CdI2-type GeI2 [P-3m1]; SCAN; cell volume V (3 atoms) 111.0 Å³; volume per atom 36.99 Å³
Sc₄AlN₅ [No. 166]; MACE-MPA-0+D3(BJ) (machine-learned potential); cell volume (hexagonal axes) 318.6 Å³; number of atoms in the cell 30; volume per atom 10.62 Å³
Ge₃H [No. 166]; r2SCAN+rVV10; volume of the unit cell (hexagonal axes, Z = 6) 465.8 Å³
HfTi₂Fe₆Sn₃ [No. 71]; HISS; unit-cell volume (Z = 2) 324.5 Å³; volume per atom 13.52 Å³
C₄N₅S₃ [No. 2]; HSE06+D3(BJ); unit-cell volume 325.0 Å³; number of formula units Z 2
AgSn₂ [No. 140]; HISS; unit cell volume 283.8 Å³; number of atoms in the cell 12
SrPtSi₃ [No. 107]; r2SCAN+rVV10; cell volume (Z = 2) 183.4 Å³; volume per atom 18.34 Å³
HfTi₃Si₄O₁₆ [No. 115]; r2SCAN meta-GGA; conventional cell volume 239.3 Å³; number of atoms in the cell 24; volume per atom 9.970 Å³
PdPt₃Si₈ [No. 221]; GGA-PBEsol; cell volume (12 atoms) 190.4 Å³; volume per atom 15.87 Å³
MnCoGe₄ [No. 87]; r2SCAN meta-GGA; unit cell volume (Z = 4) 362.9 Å³
YAuMg [No. 189]; GGA-PBEsol; cell volume V (Z = 3) 194.2 Å³
Li₂Mg₄GeAs₂ [No. 164]; r2SCAN meta-GGA; unit cell volume (Z = 1) 183.6 Å³
SnSi₅ [No. 156]; GGA-PBE; unit cell volume 137.0 Å³; number of formula units Z 1
CsCl-type ScAg; PET-OMAD-S (machine-learned potential); volume of the conventional unit cell 38.62 Å³; number of formula units Z 1; volume per atom 19.31 Å³
KYPt₄ [No. 191]; r2SCAN meta-GGA; unit cell volume 140.3 Å³; number of atoms in the cell 6
KHg2InSe4 [I222]; PET-MAD-S 1.6+D3(BJ) (machine-learned potential); cell volume V 483.7 Å³; number of formula units Z 2
Bi2Ru2O7 [Fd-3m]; r2SCAN meta-GGA; cell volume V 1091 Å³; number of atoms in the cell 88
CuInO [Pc]; r2SCAN meta-GGA; cell volume 902.2 Å³; number of formula units Z 22
C₆H₆N₂O₂Te [No. 2]; r2SCAN+D3(BJ); volume of the unit cell 387.5 Å³; number of formula units Z 2
Sr₂As₂O₂Te₂Se [No. 12]; GGA-PBEsol; cell volume V 417.3 Å³; number of formula units Z 2
CoZnI3Br [P1]; HSE06+D3(BJ); volume of the unit cell 206.7 Å³; number of formula units Z 1; volume per atom 34.45 Å³
InAl₃P₂As₂ [No. 160]; PET-MAD-S 1.6 (machine-learned potential); unit cell volume (hexagonal axes, 48 atoms) 1103 Å³
Ra₂SrCl₆ [No. 189]; r2SCAN+rVV10; volume of the unit cell 258.4 Å³; number of atoms in the cell 9; volume per atom 28.71 Å³
MnTe [F-43m]; r2SCAN+rVV10; cell volume 246.8 Å³; number of formula units Z 4